DFT results

Calculations on Mn4Co4Ni4GeSi3 [#65] with r2SCAN yield a magnetization M of 1.33 Bohr magnetons per atom.

Calculations on KNaMnCl6 [C2] (spins parallel) with r2SCAN yield a magnetization M of 0.33 Bohr magnetons per atom.

Calculations on CoRu7 [#225] (fixed CoNi7 cell) with TASK yield a magnetization M of 0.00 Bohr magnetons per atom.

Calculations on a (10-10) thin film of Zr3RhCo2Ga3 (~12 Å thick, indexed on the ordered crystal's axes, outermost Co replaced by Mn) with HSE06 (remark: doubtful: the result may owe much to the strain of another method's geometry) yield a magnetization M of 0.22 Bohr magnetons per atom.

Calculations on GaAlN2 [#156] with HSE06 yield a magnetization M of 0.00 Bohr magnetons per atom.

Calculations on V3Al [Pm-3n] (+1.5% uniaxial strain along [110], other dimensions held) with LDA yield a magnetization M of 0.00 Bohr magnetons per atom.

With r2SCAN+U, we obtain for Li3Cu4FeO8 [#12] a magnetization M of 0.56 Bohr magnetons per atom.

With r2SCAN+U, we obtain for BiFe4SbO9 [#26] a magnetization M of 0.00 Bohr magnetons per atom.

With HSE06, we obtain for Cu4Ga4Si7P12Se4 [P1] a magnetization M of 0.00 Bohr magnetons per atom.

With r2SCAN+U, we obtain for CuCoRhF6 [Pc] a magnetization M of 0.00 Bohr magnetons per atom.

Calculations on D03 Fe3Ga (at 6 gigapascals) with LDA yield a magnetization M of 1.32 Bohr magnetons per atom.

With HSE06, we obtain for beta-GaO(OH) [#31] a magnetization M of 0.00 Bohr magnetons per atom.